GaAl3Sb2As2 [Pmm2]
functional: vdW-DF2
cell volume V: 229.1 Å³
number of atoms in the cell: 8
volume per atom: 28.64 Å³

Li5BCH2 [P-6m2]
functional: r²SCAN
cell volume V (9 atoms): 89.55 Å³

Li4CuBr5 [R3m]
functional: LDA
volume of the unit cell (hexagonal axes): 679.8 Å³
number of atoms in the cell: 30
volume per atom: 22.66 Å³

Hg4Zn2Se5Te [P3m1]
functional: GGA-PBEsol
unit cell volume: 332.2 Å³
number of formula units Z: 1

Ba2CaMoO6 [I4/m]
functional: r²SCAN+rVV10
unit cell volume: 292.0 Å³
number of formula units Z: 2

AuC4N3 [Ima2]
functional: HSE06+D3
volume of the unit cell (Z = 4): 508.8 Å³

PbZnTe2 [P3m1]
functional: GGA-PBE
cell volume: 150.0 Å³
number of formula units Z: 1
volume per atom: 37.49 Å³

Pb2Bi2Te5 [Cm]
functional: GGA-PBEsol
volume of the conventional unit cell (18 atoms): 627.1 Å³

Nb3Ru2Al3 [Pmm2]
functional: PET-OMat-S (machine-learned potential)
cell volume: 127.1 Å³
number of atoms in the cell: 8

HfCo6Ge6 [P6/mmm]
functional: GGA-PBEsol
unit-cell volume (13 atoms): 165.1 Å³

AgCr3O2F6 [P21/c]
functional: PBE+U
unit cell volume: 295.2 Å³
number of formula units Z: 2
volume per atom: 12.30 Å³

TaHgPbBi [P4/nmm]
functional: r²SCAN
unit-cell volume (Z = 2): 226.3 Å³